Computed values

## rhombohedral CuSbSe2 (copper antimony diselenide) [R3m]
r2SCAN+rVV10 results
mean energy of the filled selenium 4p states measured from the Fermi level: -3.30 eV

## rhombohedral C1 Hf2 Sb1 [R-3m]
r²SCAN results
mean energy of the filled antimony 5p states measured from the Fermi level: -3.50 eV

## monoclinic S2 Se1 Te3 Y6 [C2/m]
r2SCAN+rVV10 results
mean energy of the filled selenium 4p states measured from the Fermi level: -5.34 eV
S 3p orbital occupancy per atom: 4.5
mean energy of the filled sulfur 3p states measured from the Fermi level: -5.74 eV

## orthorhombic Fe1 K1 S3 Zr1 [Cmcm]
r²SCAN results
mean energy of the filled sulfur 3p states measured from the Fermi level: -4.08 eV

## Y5Ge3C [P63/mcm]
r²SCAN results
mean energy of the filled carbon 2p states measured from the Fermi level: -1.63 eV

## tetragonal Ag2 Sb1 Se4 Sn1 [I4/mmm]
r2SCAN+rVV10 results
mean energy of the filled antimony 5s states measured from the Fermi level: -9.00 eV
Sb 5p orbital occupancy per atom: 2.6
Se 4p orbital occupancy per atom: 4.6
mean energy of the filled selenium 4p states measured from the Fermi level: -3.22 eV

## Sc2AsP [P4/mmm]
r²SCAN results
mean energy of the filled phosphorus 3p states measured from the Fermi level: -2.57 eV

## EuAg2InS4 [I-42m]
r²SCAN results
mean energy of the filled indium 5s states measured from the Fermi level: -7.03 eV
In 5p orbital occupancy per atom: 1.6
S 3p orbital occupancy per atom: 4.8
mean energy of the filled sulfur 3p states measured from the Fermi level: -3.21 eV

## La6Bi5Se [C2/m]
r2SCAN+rVV10 results
mean energy of the filled bismuth 6p states measured from the Fermi level: -2.19 eV
Se 4p orbital occupancy per atom: 4.6
mean energy of the filled selenium 4p states measured from the Fermi level: -4.03 eV

## rhombohedral Rb3 S8 U3 V1 [R-3m]
r2SCAN+rVV10 results
mean energy of the filled vanadium 3d states measured from the Fermi level: -1.48 eV
S 3p orbital occupancy per atom: 4.7
mean energy of the filled sulfur 3p states measured from the Fermi level: -3.49 eV

## ZrTeS [P63mc]
r2SCAN+rVV10 results
mean energy of the filled sulfur 3p states measured from the Fermi level: -4.08 eV

## K4LiPa3Se8 [R-3m]
r2SCAN+rVV10 results
mean energy of the filled selenium 4p states measured from the Fermi level: -3.43 eV

## monoclinic Bi1 S1 Te1 [C2/m]
r2SCAN+rVV10 results
mean energy of the filled tellurium 5p states measured from the Fermi level: -2.55 eV
S 3p orbital occupancy per atom: 4.6
mean energy of the filled sulfur 3p states measured from the Fermi level: -2.86 eV

## SbTe2 [Cmce]
r2SCAN+rVV10 results
mean energy of the filled tellurium 5p states measured from the Fermi level: -2.62 eV

## InNbSeS [P3m1]
r²SCAN results
mean energy of the filled selenium 4p states measured from the Fermi level: -3.38 eV
S 3p orbital occupancy per atom: 4.4
mean energy of the filled sulfur 3p states measured from the Fermi level: -3.87 eV

## monoclinic As1 Au1 La4 Te2 [P2/m]
r2SCAN+rVV10 results
mean energy of the filled tellurium 5p states measured from the Fermi level: -3.53 eV

## AgBiMgTe3 [P21/m]
r2SCAN+rVV10 results
mean energy of the filled tellurium 5s states measured from the Fermi level: -11.43 eV
Te 5p orbital occupancy per atom: 4.7
mean energy of the filled tellurium 5p states measured from the Fermi level: -2.96 eV

## trigonal C2 Sc1 Sn2 Zr3 [P3m1]
r²SCAN results
mean energy of the filled tin 5p states measured from the Fermi level: -2.80 eV
C 2p orbital occupancy per atom: 3.3
mean energy of the filled carbon 2p states measured from the Fermi level: -3.09 eV

## Ag3ThBr2Cl6 [C2/m]
r2SCAN+rVV10 results
mean energy of the filled bromine 4p states measured from the Fermi level: -2.12 eV
Cl 3p orbital occupancy per atom: 5.4
mean energy of the filled chlorine 3p states measured from the Fermi level: -2.93 eV

## monoclinic Cl8 Fe2 Sr1 Tl1 [C2/m]
r2SCAN+U+rVV10 results
mean energy of the filled chlorine 3p states measured from the Fermi level: -3.04 eV

## La8Bi3SbTe4 [R-3m]
r2SCAN+rVV10 results
mean energy of the filled tellurium 5s states measured from the Fermi level: -12.13 eV
Te 5p orbital occupancy per atom: 4.4
mean energy of the filled tellurium 5p states measured from the Fermi level: -3.92 eV

## Sr2InBi4 [I4/mmm]
r2SCAN+rVV10 results
mean energy of the filled bismuth 6p states measured from the Fermi level: -2.23 eV

## monoclinic K2 Mg1 Se6 U2 [C2/m]
r2SCAN+rVV10 results
mean energy of the filled selenium 4p states measured from the Fermi level: -2.77 eV